Formula, Space group, Case, Functional, Remark, Result
alpha-SnO, P4/nmm, dilute Co solute, r2SCAN+rVV10, it replaces Sn, solution energy E_sol at solute saturation 1.34 eV; volume change of the host lattice -2.8 Å³ per solute atom; μ_solute 2.5 Bohr magnetons
TiVO3, "R3c, #161", "j: 0.2, double counting: fixed, kelvin: 600", r2SCAN+DMFT at 600 K with J = 0.2 eV and a fixed double counting, -, magnetic-ion share of the DMFT DOS at the gap edge where that share is smaller (0 if gapless or if a wide band sets the gap) 0.00 %